* orthorhombic YSc2In3N6 (space group Pmm2, orthorhombic), Ge substitutional on In (site 1 of 3), 1/6 substitution: DFT-PBEsol energy of substitution 0.93 eV
* triclinic Ta2AgF12 (space group P-1, triclinic), O substitutional on F (site 4 of 6), 1/24 substitution: r2SCAN+D3(BJ) energy of substitution 2.84 eV
* orthorhombic KCuS (space group Pnma, orthorhombic), Cd substitutional on Cu, 1/8 substitution: DFT (LDA) (remark: doubtful: it includes the strain energy of another functional's geometry) energy of substitution 1.16 eV
* tetragonal Be12Fe (space group I4/mmm, tetragonal), Cu substitutional on Fe, 1/4 substitution: DFT-PBEsol energy of substitution 1.21 eV